At the r2SCAN+U level, Ag2CuMnO4 (P2/m) shows a volume of 12.0 Å³ per atom.